Simulation summary

Compound, Symmetry, Functional, off-diagonal share of the phonon thermal conductivity at 300 K in an r2SCAN+U BTE calculation [%], "Mean relative phonon linewidth at 300 K (BTE, r2SCAN+U) [%]"
MoBO3, P63/m, Boltzmann equation in r2SCAN+U, 0.58, 0.75